Computed values

With HSE06, we obtain for MgCuInTe₂S in Cm (remark: doubtful: it includes the strain energy of another functional's geometry) a ΔH_mix relative to MgCuInTe₃ (Cm) and MgCuInS₃ (Cm) of 42.36 meV per atom.